HSE06 predicts that Hg8Cd7VTe8S8 in P1 has a theoretical band gap of 0.3 eV.